DFT results

Task: estimate the r2SCAN+U result for Zn2CoTeO6 [C2/c].
Answer: total spin moment 0.00 μB per formula unit

Q: What does r2SCAN+U give for lithium nickel vanadate [Imma, no. 74]?
A: The net magnetic moment is 0.00 μB/formula unit.

Q: What does r2SCAN+U give for the chromium vanadium oxide Cr3VO6 [R-3, no. 148]?
A: The magnetic moment is 0.00 μB per formula unit.

Q: What does r2SCAN+rVV10 give for Ca3UN4 [Cmmm]?
A: The magnetic moment per formula unit is 0.00 μB.

Q: What does DFT (r2SCAN) give for the calcium ruthenium oxide CaRuO5 [P63/mmc, no. 194]?
A: The magnetic moment per formula unit is 0.00 μB.

Q: What does DFT (r2SCAN) give for the Ta-Nb compound TaNb3 [Fm-3m, no. 225]?
A: The total spin moment is 0.00 μB per formula unit.

Task: estimate the PBE+U result for chromium(III) metaphosphate [Cc, no. 9].
Answer: magnetic moment per formula unit 0.00 μB

Q: What does r2SCAN+rVV10 give for the Fe-Ga compound Fe5Ga3 [Cmmm, no. 65]?
A: The total magnetic moment per formula unit is 12.99 μ_B.

Q: What does r2SCAN+D4 give for HgC4N2H4Br2 [C2/m, no. 12]?
A: The magnetic moment is 0.00 μB/formula unit.

Q: What does optB86b-vdW give for PuSb [Fm-3m] (remark: other calculations of this phase find no net moment)?
A: The total magnetic moment is 5.00 μB per formula unit.

Q: What does DFT (r2SCAN) give for Ba15ZnO4F24 [Cm]?
A: The magnetic moment per formula unit is 0.00 μB.

Task: estimate the DFT (r2SCAN) result for VO(AsO4) [P4/n].
Answer: magnetic moment 0.00 μB/formula unit

Task: estimate the r2SCAN+rVV10 result for the cesium tantalum telluride CsTa8Te12 [P-1, no. 2].
Answer: total spin moment 0.00 μB per formula unit

Task: estimate the r2SCAN+rVV10 result for the manganese tantalum niobium sulfide MnTa2NbS8 [Pmm2, no. 25].
Answer: net moment per formula unit 0.00 μB

Task: estimate the DFT (r2SCAN) result for LiAl2SbO6 [R-3].
Answer: total magnetic moment 0.00 μB per formula unit

Q: What does r2SCAN+rVV10 give for TlAuTe [Cmcm]?
A: The magnetic moment is 0.00 μB/formula unit.

Q: What does r2SCAN+rVV10 give for AsCr3N [I4/mcm, no. 140]?
A: The total spin moment is 3.56 μB per formula unit.

Task: estimate the DFT (r2SCAN) result for Hf6NiSi3 [Amm2].
Answer: total spin moment 0.00 μB/formula unit

Task: estimate the r2SCAN+rVV10 result for indium telluride chloride [P21/c, no. 14].
Answer: net moment 0.00 μB/formula unit

Task: estimate the r2SCAN+rVV10 result for zinc-blende aluminum monophosphide.
Answer: total magnetic moment per formula unit 0.00 μ_B

Q: What does DFT (r2SCAN) give for the cesium palladium arsenide Cs2PdAs2 [Cmcm, no. 63]?
A: The magnetic moment is 0.00 μB/formula unit.

Q: What does DFT (r2SCAN) give for Ra4LuIr3O12 [R-3m]?
A: The magnetic moment is 0.00 μB/formula unit.

Q: What does HSEsol give for As8In8S31Se [P1, no. 1]?
A: The net magnetic moment is 0.00 μB per formula unit.

Q: What does DFT-PBEsol give for the titanium iron arsenide Ti4Fe2As3 [Amm2, no. 38] (remark: other calculations of this phase find no net moment)?
A: The magnetic moment per formula unit is 2.12 μB.